We ran r2SCAN+U+rVV10 shifted to the HSE06 gap on Mn<sub>2</sub>Tl<sub>3</sub>Cl<sub>7</sub> (space group I4/mmm) and found that its ordinary refractive index at 589 nm is 2.01 and its refractive index at 589 nm for light polarized along c is 2.04.